{"formula": "Rh-Ir-Pt compound Rh5Ir2Pt", "sg": "I4/mmm", "xc": "r²SCAN", "energy above hull [meV/atom]": 1, "cohesive energy [eV/atom]": 5.93, "states at Fermi level [per eV per atom]": 1.11, "unenhanced Sommerfeld coefficient [mJ/(mol K²)]": 20.88, "density [g/cm³]": 16.19, "formation energy with spin-orbit coupling [eV/atom]": -0.043}
{"formula": "lithium rhodium oxide Li5RhO5", "sg": "C2/m", "xc": "r²SCAN", "energy above hull [meV/atom]": 36, "cohesive energy [eV/atom]": 4.18, "states at Fermi level [per eV per atom]": 0.14, "unenhanced Sommerfeld coefficient [mJ/(mol K²)]": 3.7, "density [g/cm³]": 3.59}
{"formula": "Fe3Sn2Pb", "sg": "Amm2", "xc": "PBEsol+DMFT", "electronic heat capacity coefficient γ [mJ/(mol K²)]": 239.52}
{"formula": "La3RhAl3Sn2", "sg": "P-62m", "xc": "PBEsol+DMFT", "electronic heat capacity coefficient γ [mJ/(mol K²)]": 5.967}
{"formula": "chromium titanium aluminium carbide (TiCr2AlC2)", "sg": "P63/mmc", "xc": "PBEsol+DMFT", "electronic heat capacity coefficient γ [mJ/(mol K²)]": 17.652}
{"formula": "pyrite-type osmium(IV) sulfide (OsS2)", "xc": "r2SCAN, harmonic, at constant volume", "harmonic heat capacity at 298 K by r2SCAN [J/(mol K)]": 62.1, "measured": "heat capacity = 14.861 cal/(mol K) (298 K)"}
{"formula": "Sr-Au-Bi compound SrAu3Bi3", "sg": "P63/m", "xc": "r2SCAN+rVV10", "energy above hull [meV/atom]": 2, "cohesive energy [eV/atom]": 3.37, "states at Fermi level [per eV per atom]": 0.23, "unenhanced Sommerfeld coefficient [mJ/(mol K²)]": 3.85, "density [g/cm³]": 11.55, "formation energy with spin-orbit coupling [eV/atom]": -0.352}
{"formula": "Sc2WRh9", "sg": "P4/mmm", "xc": "r²SCAN", "energy above hull [meV/atom]": 16, "cohesive energy [eV/atom]": 5.95, "states at Fermi level [per eV per atom]": 0.88, "unenhanced Sommerfeld coefficient [mJ/(mol K²)]": 24.8, "density [g/cm³]": 11.4, "formation energy with spin-orbit coupling [eV/atom]": -0.528}
{"formula": "Y-Mg-Pd compound Y3MgPd2", "sg": "P4/mmm", "xc": "r²SCAN", "energy above hull [meV/atom]": 47, "cohesive energy [eV/atom]": 4.33, "states at Fermi level [per eV per atom]": 0.71, "unenhanced Sommerfeld coefficient [mJ/(mol K²)]": 10.02, "density [g/cm³]": 5.91}
{"formula": "L21 Cu2ZrIn", "xc": "ab initio molecular dynamics (r2SCAN, at a learned potential's melting point)", "heat of fusion by ab initio dynamics [kJ/mol]": 97.6, "change of volume on melting [%]": 8.8, "volume of the crystal at the calculated melting point, by ab initio dynamics [Å³ per atom]": 17.19, "density of the melt at the calculated melting point, by ab initio dynamics [g/cm³]": 7.39, "mean diffusion coefficient of the melt's atoms at the calculated melting point, by ab initio dynamics [10⁻⁵ cm²/s]": 1.1, "density of states at the Fermi level of the melt at the calculated melting point, by ab initio dynamics [per eV and atom]": 0.62}
{"formula": "chromium iridium selenide Cr2IrSe5", "sg": "P21/m", "xc": "PET-OMat, harmonic, on a structure that the potential relaxed and DFT didn't", "ratio of the lowest phonon gap's upper edge to its lower (1 if there is no gap) by a learned potential": 1, "zero-point energy by a learned potential [meV per atom]": 30.7, "vibrational entropy at 298 K by a learned potential [J/(mol K)]": 267.2}
{"formula": "Nb-Co compound NbCo2", "sg": "P63/mmc", "case": "-1.6% biaxial strain in the (0001) plane", "xc": "PBEsol+DMFT", "electronic heat capacity coefficient γ [mJ/(mol K²)]": 14.220, "measured": "unstrained NbCo2 (MgCu2 type, Fd-3m): Sommerfeld coefficient = 18.9 mJ/(mol K²)"}
{"formula": "Y8P3NSe4", "sg": "R-3m", "xc": "r²SCAN", "energy above hull [meV/atom]": 58, "cohesive energy [eV/atom]": 5.61, "states at Fermi level [per eV per atom]": 0.31, "unenhanced Sommerfeld coefficient [mJ/(mol K²)]": 11.7, "density [g/cm³]": 5.26}
{"formula": "rock-salt YN", "sg": "Fm-3m", "xc": "r²SCAN", "vibrational entropy (50 K) [J/(mol K)]": 1.6, "vibrational entropy (100 K) [J/(mol K)]": 9.2, "vibrational entropy (200 K) [J/(mol K)]": 27.4, "vibrational entropy (298 K) [J/(mol K)]": 42.6, "vibrational entropy (600 K) [J/(mol K)]": 74.0, "vibrational entropy (1000 K) [J/(mol K)]": 98.8, "measured": "standard entropy = 37.7 J/(mol K) (298 K)"}
{"formula": "titanium tin carbide Ti3SnC", "sg": "Pm-3m", "xc": "r²SCAN", "lowest optical phonon at the zone centre (negative if imaginary) [cm⁻¹]": 168.5, "mean linear thermal expansion coefficient at 300 K [10⁻⁶/K]": 8.386, "mean Grüneisen parameter at 300 K": 1.650, "heat capacity at constant pressure at 300 K [J/(mol K)]": 111.80, "entropy at 298.15 K [J/(mol K)]": 140.20}
{"formula": "Mg-Ni-Pt compound Mg8Ni2Pt", "sg": "C2/m", "xc": "r²SCAN", "energy above hull [meV/atom]": 71, "cohesive energy [eV/atom]": 2.83, "states at Fermi level [per eV per atom]": 0.38, "unenhanced Sommerfeld coefficient [mJ/(mol K²)]": 10.0, "density [g/cm³]": 4.32, "formation energy with spin-orbit coupling [eV/atom]": -0.214}
{"formula": "Sc4AuGeC2", "sg": "P-6m2", "xc": "r²SCAN", "energy above hull [meV/atom]": 55, "cohesive energy [eV/atom]": 5.56, "states at Fermi level [per eV per atom]": 0.33, "unenhanced Sommerfeld coefficient [mJ/(mol K²)]": 6.32, "density [g/cm³]": 5.89, "formation energy with spin-orbit coupling [eV/atom]": -0.729}
{"formula": "Mn2Fe(PO4)3", "sg": "C2/c", "xc": "r2SCAN+U", "vibrational entropy (50 K) [J/(mol K)]": 20, "vibrational entropy (100 K) [J/(mol K)]": 74, "vibrational entropy (200 K) [J/(mol K)]": 193, "vibrational entropy (298 K) [J/(mol K)]": 297, "vibrational entropy (600 K) [J/(mol K)]": 540, "vibrational entropy (1000 K) [J/(mol K)]": 749}
{"formula": "Mg4Bi2N", "sg": "I4/mmm", "xc": "r²SCAN", "energy above hull [meV/atom]": 55, "cohesive energy [eV/atom]": 2.79, "states at Fermi level [per eV per atom]": 0.36, "unenhanced Sommerfeld coefficient [mJ/(mol K²)]": 6.02, "density [g/cm³]": 6.17, "formation energy with spin-orbit coupling [eV/atom]": -0.484}
{"formula": "calcium nickel silicide Ca2NiSi2", "sg": "C2/m", "xc": "r²SCAN", "energy above hull [meV/atom]": 87, "cohesive energy [eV/atom]": 4.16, "states at Fermi level [per eV per atom]": 0.49, "unenhanced Sommerfeld coefficient [mJ/(mol K²)]": 5.75, "density [g/cm³]": 3.11}
{"formula": "gamma-palladium dichloride (PdCl2)", "sg": "P21/c", "xc": "r2SCAN+rVV10", "vibrational entropy (50 K) [J/(mol K)]": 12.9, "vibrational entropy (100 K) [J/(mol K)]": 34.2, "vibrational entropy (200 K) [J/(mol K)]": 70.5, "vibrational entropy (298 K) [J/(mol K)]": 96.6, "vibrational entropy (600 K) [J/(mol K)]": 146.4, "vibrational entropy (1000 K) [J/(mol K)]": 184.2, "measured": "PdCl2 (phase not stated): standard entropy = 103.76 J/(mol K) (298 K)"}
{"formula": "scandium iridium phosphide Sc3Ir7P4", "sg": "C2/m", "xc": "r²SCAN", "energy above hull [meV/atom]": 0.0, "cohesive energy [eV/atom]": 6.41, "states at Fermi level [per eV per atom]": 0.33, "unenhanced Sommerfeld coefficient [mJ/(mol K²)]": 11.1, "density [g/cm³]": 12.81, "formation energy with spin-orbit coupling [eV/atom]": -0.995}
{"formula": "Y-Ni-Pd compound Y3Ni8Pd", "sg": "R3m", "xc": "r²SCAN", "energy above hull [meV/atom]": 55, "cohesive energy [eV/atom]": 4.84, "states at Fermi level [per eV per atom]": 0.83, "unenhanced Sommerfeld coefficient [mJ/(mol K²)]": 23.4, "density [g/cm³]": 8.13}
{"formula": "Cu-Zn-Al compound Cu5ZnAl2", "sg": "I4/mmm", "xc": "r²SCAN", "energy above hull [meV/atom]": 36, "cohesive energy [eV/atom]": 3.69, "states at Fermi level [per eV per atom]": 0.24, "unenhanced Sommerfeld coefficient [mJ/(mol K²)]": 4.56, "density [g/cm³]": 7.33}